Computed values

Q: What does r2SCAN meta-GGA give for Nb3RhIr2 [P4/mmm, No. 123]?
A: The (ρλ)_max (worst transport axis) is 7.77 ×10⁻¹⁶ Ω m².

Task: estimate the r²SCAN+rVV10, averaged at 300 K result for CdVO3Cl [Pnma, No. 62].
Answer: average hole effective mass 5.51 m0

Task: estimate the HSE06 hybrid DFT result for PdCr2Te6 [P-31m, No. 162].
Answer: computed bandgap 0.00 eV

Q: What does r²SCAN+rVV10 with HSE06 band edges give for the Bi self-interstitial in BaMg2Bi2 [P-3m1, No. 164] (remark: further charges may be stable)?
A: The emission FWHM at 300 K for hole capture in charge state 0 is 0.26 eV.